compound	symmetry	functional	remark	result
Re6Ni7B6	R-3m	DFT (r2SCAN)	-	unit-cell volume (hexagonal axes) 1277 Å³; number of atoms in the cell 114
Pb2CdSnTe4	R3m	optB88-vdW	-	unit cell volume (hexagonal axes) 818.4 Å³; number of formula units Z 3
ThI3F	C2/m	rev-vdW-DF2	-	unit cell volume 649.2 Å³; number of formula units Z 4
InGa2Sb3	Cm	SevenNet-0 (machine-learned potential)	-	cell volume 386.1 Å³; number of formula units Z 2; volume per atom 32.17 Å³
Pb2ZrTiN4	P4mm	hybrid DFT (HSE06)	-	cell volume V (8 atoms) 121.9 Å³
Ca2Zn3O5	R3m	MACE-MPA-0 (machine-learned potential)	-	unit cell volume (hexagonal axes) 439.0 Å³; number of formula units Z 3
PdAu5Zn6	Cmmm	DFT (r2SCAN)	-	unit-cell volume 367.9 Å³; number of atoms in the cell 24; volume per atom 15.33 Å³
V3Pt2	Fmmm	SOGGA	-	cell volume 272.7 Å³; number of atoms in the cell 20; volume per atom 13.63 Å³
Cs3AuI2	I4/mmm	DFT-PBEsol	-	volume of the unit cell 630.2 Å³; number of atoms in the cell 12
MgTi2O4	Cmcm	GFN1-xTB (tight binding)	-	cell volume V (Z = 4) 247.0 Å³
Ti4CoNi7	P2/m	EAM (force field)	-	unit cell volume (Z = 1) 154.7 Å³
MgYAg2Si2	P-3m1	SCAN	-	unit cell volume (Z = 1) 110.3 Å³
L21 TaNi2Ga	-	PET-OMAD-S (machine-learned potential)	-	unit cell volume (Z = 4) 205.9 Å³
SrMg2N2	P-3m1	PET-MAD-S 1.6 (machine-learned potential)	-	cell volume (5 atoms) 72.07 Å³; volume per atom 14.41 Å³
CoIrGe2	Pmc2_1	DFT (r2SCAN)	-	volume of the conventional unit cell (Z = 2) 112.1 Å³; volume per atom 14.01 Å³
Cs3Rb5S4	Pm	DFT-PBEsol	-	volume of the unit cell 433.9 Å³; number of atoms in the cell 12
HfTaSi2	P4/mmm	rev-vdW-DF2	-	unit cell volume (Z = 1) 71.64 Å³
Rb2CdSe2O6	R-3m	DFT-PBE	-	unit cell volume (hexagonal axes, 33 atoms) 599.3 Å³; volume per atom 18.16 Å³
TlAgOF2	Cmcm	DFT (r2SCAN)	-	conventional cell volume 285.4 Å³; number of formula units Z 4; volume per atom 14.27 Å³
Na2Cu2TiTe4	C2/m	r2SCAN+rVV10	-	unit cell volume 436.3 Å³; number of formula units Z 2; volume per atom 24.24 Å³
CdCl2-type MnCl2	-	revPBE+D3	D3 may have made this false	volume of the conventional unit cell (hexagonal axes) 196.7 Å³; number of formula units Z 3; volume per atom 21.86 Å³
MnSnGeO6	P-31c	r2SCAN+U	-	unit-cell volume (Z = 2) 181.8 Å³
BiIrO3	Pn-3	r2SCAN+rVV10	-	cell volume 780.6 Å³; number of formula units Z 12; volume per atom 13.01 Å³
ZrCu4Ag	F-43m	DFT-PBEsol	-	unit cell volume 327.4 Å³; number of atoms in the cell 24